## Fe1 Mn2 Ni4 Pt2 (Immm)
LDA (VWN) results
remark: not the ground state
M_tot per f.u.: 9.16 Bohr magnetons

## Ag1 Fe1 Pt6 (P4/mmm)
PBEsol results
M_tot per f.u.: 4.16 Bohr magnetons

## Cu2 S4 Sn1 Tl2 (C222)
HSEsol results
M_tot per f.u.: 0.00 Bohr magnetons

## Cl4 O3 Ta2 (C2/m)
r2SCAN+D4 results
M_tot per f.u.: 0.00 Bohr magnetons

## KBOC (K₃B₆O₁₀Cl) (R3m)
r2SCANh results
M_tot per f.u.: 0.00 Bohr magnetons

## Be2 Se1 Te1 (Pna2₁)
HSE06 results
M_tot per f.u.: 0.00 Bohr magnetons

## Cr1 Ir4 (I4/m)
r2SCAN results
M_tot per f.u.: 0.00 Bohr magnetons

## ReO3-type titanium trifluoride
PBEsol+SOC results
M_tot per f.u.: 1.0 Bohr magnetons

## YNi2Be2C (I4/mmm)
r2SCAN results
M_tot per f.u.: 0.00 Bohr magnetons

## Fe1 Hf1 O6 Sr2 (P4/mmm)
r2SCAN+U results
M_tot per f.u.: 4.0 Bohr magnetons

## Cd1 F6 Li1 V1 (P-31c)
r2SCAN+U results
remark: the magnetic order is undecided
M_tot per f.u.: 2.00 Bohr magnetons

## Al5 Hf1 Sc4 (P4/mmm)
r2SCAN results
M_tot per f.u.: 0.00 Bohr magnetons